DFT results

r2SCAN+rVV10 shifted to the HSE06 gap run on Rb2P2S6 in Immm finished: threshold energy for direct absorption of 1 per micrometer = 3.00 eV, calculated absorption onset relative to the band gap = 0.26 eV, threshold energy for direct absorption of 10 per micrometer = 3.59 eV, 589 nm absorption coefficient due to k-conserving transitions = 0.00 per μm, photovoltaic efficiency limit of a 0.5 μm film from direct optical transitions = 4.8 %
SCAN run on monoclinic bis-boronic acid in P2₁/c finished: formation energy per atom = -1.4 eV/atom [experimental value: H4B2O4 (phase not stated): formation enthalpy = -335.6 kcal/mol (single crystal, 298 K, reaction calorimetry)]
r2SCAN+U run on monoclinic MnAuF₆ in C2/c finished: shear modulus G = 13.4 GPa, Young's modulus = 35.9 GPa, Poisson's ratio = 0.34, calculated density = 5.63 g/cm^3, inverse volume compressibility = 29.5 GPa, universal elastic anisotropy index = 6.3
r2SCAN+rVV10 run on Tl3PS4 in Pnma, (011) surface, ending in S over S finished: half the trace of the surface stress tensor (tensile positive) = 0.5 N/m
HSE06 hybrid DFT run on trigonal SrUTaO₆ in P3̄1c finished: calculated band gap = 3.6 eV
HSE06 hybrid DFT run on Sr3SiO in Pnma, O on Si's site (remark: further charges may be stable) finished: (1+/0) level relative to the valence band maximum = 0.33 eV, (1+/0) level's depth below the conduction band minimum = 0.37 eV
r2SCANh run on tetragonal MgHgSe₂ in I4̄2d finished: atomic volume = 28 Å3/atom
r2SCAN meta-GGA run on hexagonal TaRhZn in P6₃/mmc (remark: metallic, and in good metals electrons carry most of the heat) finished: Pugh's ratio B/G = 3.28, longitudinal sound velocity = 4.79 km s⁻¹, S-wave velocity VS = 2.23 km s⁻¹, average sound speed v_avg = 2.51 km s⁻¹, Debye temperature = 304 K, minimum lattice contribution to the thermal conductivity = 0.85 W/(m K)